{"formula": "indium niobium carbide (InNbC2)", "sg": "P6_3mc", "xc": "DFT-PBEsol", "unit cell volume (Z = 2) [Å³]": 123.0}
{"formula": "Ba3In2Bi4 intermetallic", "sg": "C2/m", "xc": "DFT-PBEsol", "volume of the conventional unit cell (Z = 2) [Å³]": 668.8}
{"formula": "lithium thallium oxide (Li5TlO4)", "sg": "P2/m", "xc": "SevenNet-l3i5 (machine-learned potential)", "conventional cell volume (10 atoms) [Å³]": 100.6}
{"formula": "yttrium scandium selenide (YScSe3)", "sg": "Cmcm", "xc": "DFT-r2SCAN", "unit cell volume [Å³]": 473.6, "number of formula units Z": 4}
{"formula": "B19 WIr", "xc": "DFT-r2SCAN", "conventional cell volume [Å³]": 59.48, "number of atoms in the cell": 4, "volume per atom [Å³]": 14.87}
{"formula": "BaSr3O4", "sg": "Pm-3m", "xc": "DFT-r2SCAN", "unit cell volume (8 atoms) [Å³]": 146.5, "volume per atom [Å³]": 18.31}
{"formula": "magnesium scandium selenide (MgSc2Se4)", "sg": "R-3m", "xc": "rVV10", "unit-cell volume (hexagonal axes, 21 atoms) [Å³]": 587.6}
{"formula": "Sc2Ru3In intermetallic", "sg": "Cmmm", "xc": "HSE12s", "volume of the conventional unit cell (Z = 2) [Å³]": 193.7}
{"formula": "calcium iridium platinum boride (Ca2Ir6Pt3B6)", "sg": "C222", "xc": "DFT-r2SCAN", "unit cell volume (34 atoms) [Å³]": 477.4}
{"formula": "manganese tungsten nitride (Mn4WN5)", "sg": "I-4", "xc": "DFT-r2SCAN", "unit cell volume [Å³]": 242.2, "number of atoms in the cell": 20, "volume per atom [Å³]": 12.11}
{"formula": "manganese bismuth telluride (MnBi2Te4)", "sg": "R-3m", "xc": "rev-vdW-DF2", "unit cell volume (hexagonal axes) [Å³]": 662.5, "number of formula units Z": 3}
{"formula": "cesium tantalum niobium oxide (Cs2TaNbO6)", "sg": "P4/mmm", "xc": "AM05", "unit cell volume [Å³]": 137.7, "number of formula units Z": 1}
{"formula": "zirconium iron nickel antimonide (Zr2FeNiSb2)", "sg": "I-42d", "xc": "HSEsol", "unit cell volume [Å³]": 436.8, "number of formula units Z": 4, "volume per atom [Å³]": 18.20}
{"formula": "CaTiGe2O7", "sg": "C2", "xc": "DFT-r2SCAN", "volume of the conventional unit cell (22 atoms) [Å³]": 273.7}
{"formula": "indium sulfide (In2S)", "sg": "Fmm2", "xc": "DFT-PBEsol", "cell volume [Å³]": 292.1, "number of formula units Z": 4}
{"formula": "AgMn2AsTe4", "sg": "I-42m", "xc": "DFT-r2SCAN", "remark": "not the ground state", "unit cell volume [Å³]": 522.1, "number of atoms in the cell": 16}
{"formula": "Pr4N2Se3", "sg": "C2/c", "xc": "DFT-r2SCAN", "volume of the conventional unit cell [Å³]": 893.5, "number of formula units Z": 4, "volume per atom [Å³]": 24.82}
{"formula": "silver iridium sulfide (AgIrS2)", "sg": "P2_1/m", "xc": "DFT-r2SCAN", "unit cell volume (Z = 2) [Å³]": 157.1}
{"formula": "HfMo3N2", "sg": "P4mm", "xc": "DFT-r2SCAN", "conventional cell volume (Z = 1) [Å³]": 75.12}
{"formula": "barium copper iridium oxide (Ba2Cu2IrO6)", "sg": "R-3m", "xc": "DFT-r2SCAN", "unit cell volume (hexagonal axes) [Å³]": 467.9, "number of formula units Z": 3}
{"formula": "YNi3Cu2 intermetallic", "sg": "P6/mmm", "xc": "HSE12s+SOC", "cell volume [Å³]": 83.25, "number of formula units Z": 1}
{"formula": "CdMg4SSe4", "sg": "Imm2", "xc": "DFT-PBEsol", "unit cell volume [Å³]": 515.4, "number of formula units Z": 2}
{"formula": "ScTaAlGaSi2", "sg": "C2", "xc": "PET-OMAD-S (machine-learned potential)", "volume of the unit cell (12 atoms) [Å³]": 191.8}
{"formula": "tin silicide (SnSi2)", "sg": "Imma", "xc": "GFN1-xTB (tight binding)", "unit cell volume [Å³]": 296.2, "number of formula units Z": 4, "volume per atom [Å³]": 24.68}
{"formula": "IrAsTe", "sg": "P2_13", "xc": "LAK", "volume of the unit cell [Å³]": 247.6, "number of formula units Z": 4}
{"formula": "Pb2TeO5", "sg": "C2/m", "xc": "DFT-PBEsol", "unit cell volume [Å³]": 553.4, "number of atoms in the cell": 32}
{"formula": "cobalt nickel silicide (CoNi2Si6)", "sg": "I4/mmm", "xc": "PET-OMAD-S (machine-learned potential)", "unit cell volume (Z = 2) [Å³]": 229.8}
{"formula": "calcium iridium arsenide (CaIrAs)", "sg": "I4_1md", "xc": "DFT-r2SCAN", "unit-cell volume [Å³]": 252.0, "number of atoms in the cell": 12, "volume per atom [Å³]": 21.00}
{"formula": "BeCdSSe", "sg": "R3m", "xc": "DFT (LDA)", "volume of the unit cell (hexagonal axes) [Å³]": 239.8, "number of atoms in the cell": 12}
{"formula": "Mg14ZnGa intermetallic", "sg": "Amm2", "xc": "DFT-PBE", "unit cell volume [Å³]": 697.3, "number of atoms in the cell": 32}
{"formula": "wurtzite MgO", "xc": "DFT-PBEsol", "unit-cell volume (Z = 2) [Å³]": 47.33, "volume per atom [Å³]": 11.83}
{"formula": "holmium tantalum oxide (HoTaO4)", "sg": "P2/c", "xc": "DFT-r2SCAN", "conventional cell volume (Z = 2) [Å³]": 145.0}